Simulation summary

* rhombohedral Cs₂Pb₂AsP in R3m, no. 160: HSE06 hybrid DFT m_e* 0.31 m₀
* cubic Ba₂PmSbO₆ in Fm-3m, no. 225: r2SCAN meta-GGA m_e* 0.41 m₀